First-principles data

Calculations on K2PdS2 (Cmc21) with PET-OMat-S (machine-learned potential) yield a volume of the unit cell (20 atoms) of 511.8 Å³ and a volume per atom of 25.59 Å³.
With HSEsol, we obtain for Y2Cu2Te (#187) a cell volume (Z = 1) of 113.2 Å³.
With optB88-vdW, we obtain for half-Heusler LiInSi a unit cell volume (Z = 4) of 250.5 Å³.
Calculations on Ba13Nb14O42 (#2) with r2SCAN meta-GGA yield a unit cell volume of 955.0 Å³ and a number of atoms in the cell of 69.
With DFT (PBEsol), we obtain for Pb2MgS3 (P-3m1) a unit cell volume (Z = 1) of 137.5 Å³.
With GAM, we obtain for BaRuP (#129) a volume of the unit cell of 160.5 Å³, a number of formula units Z of 2 and a volume per atom of 26.76 Å³.
With r2SCAN+U, we obtain for Cu6Mn9O20 (P-1) a volume of the conventional unit cell (Z = 2) of 728.7 Å³.
Calculations on Ga3NSbAs (#9) with PET-OMAD-S (machine-learned potential) yield a cell volume V of 473.1 Å³, a number of atoms in the cell of 24 and a volume per atom of 19.71 Å³.
With r2SCAN meta-GGA, we obtain for PdTe (#84) a cell volume of 391.5 Å³, a number of atoms in the cell of 16 and a volume per atom of 24.47 Å³.
With RPBE, we obtain for CdZn2O3 (#156) a cell volume of 86.04 Å³ and a number of atoms in the cell of 6.
Calculations on PbCl2 (#225) with MACE-MPA-0 (machine-learned potential) yield a unit cell volume (12 atoms) of 352.0 Å³.
With SevenNet-0 (machine-learned potential), we obtain for Ge7STe6 (#166) a cell volume (hexagonal axes) of 1097 Å³, a number of formula units Z of 3 and a volume per atom of 26.11 Å³.
Calculations on Re3NbS5Se3 (P3m1) with rev-vdW-DF2 yield a cell volume V of 228.9 Å³ and a number of atoms in the cell of 12.
Calculations on Hf7SiO16 (#1) with r2SCAN meta-GGA yield a volume of the conventional unit cell (Z = 2) of 538.6 Å³.
With DFT (PBEsol), we obtain for Sr2ScNbO6 (I4/m) a unit cell volume of 258.8 Å³ and a number of atoms in the cell of 20.
With DFT (PBE), we obtain for MoCoZn2 (#123) a unit cell volume (4 atoms) of 54.43 Å³.
Calculations on LuAl23B48 (#191) with r2SCAN meta-GGA yield a cell volume V of 619.2 Å³ and a number of atoms in the cell of 72.
Calculations on Ti2ZnN (#166) with r2SCAN meta-GGA yield a unit cell volume (hexagonal axes, Z = 3) of 155.6 Å³ and a volume per atom of 12.96 Å³.
Calculations on CaMnSn (#129) with optPBE-vdW yield a unit cell volume (Z = 2) of 147.7 Å³ and a volume per atom of 24.61 Å³.
With DFT (PBE), we obtain for KNbS2 (P63/mmc) a cell volume V (8 atoms) of 163.1 Å³.
Calculations on CuAsN2 (I-42d) with PET-MAD-S 1.6 (machine-learned potential) yield a unit cell volume (16 atoms) of 176.1 Å³.
Calculations on chalcopyrite LiGaTe2 with DFT (PBE) yield a cell volume of 492.5 Å³ and a number of formula units Z of 4.
With DFT (PBEsol), we obtain for AlBNP (#160) a unit-cell volume (hexagonal axes, 12 atoms) of 137.3 Å³.
Calculations on SrGeP2O8 (#12) with mBEEF yield a volume of the conventional unit cell (Z = 2) of 298.4 Å³.
With DFT-LDA, we obtain for TiNi2Sn (Fm-3m) a volume of the unit cell (Z = 4) of 212.9 Å³.
Calculations on VNbWRu3 (#99) with MACE-MPA-0 (machine-learned potential) yield a volume of the conventional unit cell (6 atoms) of 89.77 Å³ and a volume per atom of 14.96 Å³.
With HSE06 hybrid DFT, we obtain for InAl2As2Sb (#8) a cell volume of 319.7 Å³, a number of formula units Z of 2 and a volume per atom of 26.65 Å³.
With DFT (PBEsol), we obtain for Mg2Sc2Pt4B (#139) a unit cell volume of 286.4 Å³, a number of formula units Z of 2 and a volume per atom of 15.91 Å³.
With r2SCAN meta-GGA, we obtain for Rb2PtF8 (C2/m) a volume of the unit cell (Z = 2) of 444.8 Å³ and a volume per atom of 20.22 Å³.
Calculations on MgHf2Ir (Fm-3m) with PET-OMAD-S (machine-learned potential) yield a unit-cell volume of 290.1 Å³ and a number of atoms in the cell of 16.
Calculations on h-ScN with r2SCAN meta-GGA yield a volume of the conventional unit cell (Z = 2) of 53.57 Å³.
With DFT (PBEsol), we obtain for FePtCu2 (#99) a unit cell volume of 49.58 Å³ and a number of formula units Z of 1.